Computed values

[DFT-r2SCAN] K3NbO4 in I-42m: density = 2.63 g/cm³, energy above competing phases = 42 meV/atom, cohesive energy = 4.89 eV/atom
[DFT-r2SCAN] NaLiBa2F6 in P-3m1: density = 5.09 g/cm³, cohesive energy = 4.86 eV/atom
[DD-r²SCANH] K3B6O10Cl in R3m: excess of the least direct gap over the band gap by DD-r2SCANH = 0.00 eV
[r²SCAN+rVV10] Co3TiSe4 in P-4: density = 5.33 g/cm³, cohesive energy = 4.38 eV/atom
[DFT-r2SCAN] LaYO2Se in P3m1: largest coupling of a longitudinal thickness vibration = 0.2 %, largest longitudinal piezoelectric strain coefficient = 2.3 pC/N, largest longitudinal piezoelectric stress coefficient = 0.22 C/m², largest transverse coefficient e31,f of a clamped film = 0.30 C/m², largest longitudinal piezoelectric voltage coefficient = 17.0 mV m/N, largest harvesting figure e31,f²/ε = 0.7 GPa
[r²SCANh] CuCrF6 in R-3: calculated least direct gap = 1.54 eV, density = 4.34 g/cm³
[vdW-DF3-opt2] Ge2SeS in P21/m: density = 4.83 g/cm³, energy above competing phases = 11 meV/atom
[DFT-r2SCAN] C40 HfSn2: formation energy = -0.3 eV per atom